Simulation summary

Q: What does PBE give for ordered AlP$_{0.5}$As$_{0.5}$ [P2$_{1}$3, #198]?
A: The unit cell volume is 324.8 Å³, the number of atoms in the cell is 16 and the volume per atom is 20.30 Å³.

Task: estimate the HSE06 result for NbCr$_{2}$InB$_{4}$ [Pmmm, #47].
Answer: unit cell volume 80.47 Å³ and number of atoms in the cell 8